{"formula": "amorphous Ge44Sb20Te30Se6", "xc": "r²SCAN+rVV10", "remark": "a learned potential made the glass; this method failed its lab check; its conductivities tend to be low", "κAF(300 K) [W/mK]": 0.173, "heat diffusivity at room temperature [mm²/s]": 0.130}
{"formula": "amorphous Ta0.71Hf0.17Zr0.12O2.35", "xc": "r²SCAN+rVV10", "remark": "a learned potential made the glass; this method failed its lab check; its conductivities tend to be low", "κAF(300 K) [W/mK]": 0.718, "heat diffusivity at room temperature [mm²/s]": 0.313}
{"formula": "amorphous As-S (50 at.% S, balance As)", "xc": "r²SCAN+rVV10", "remark": "a learned potential made the glass; this method failed its lab check; its conductivities tend to be low", "κAF(300 K) [W/mK]": 0.176, "heat diffusivity at room temperature [mm²/s]": 0.122}
{"formula": "amorphous La51Zr42Ge7 oxide", "xc": "r²SCAN+rVV10", "remark": "a learned potential made the glass; this method failed its lab check; its conductivities tend to be low", "κAF(300 K) [W/mK]": 0.774, "heat diffusivity at room temperature [mm²/s]": 0.347}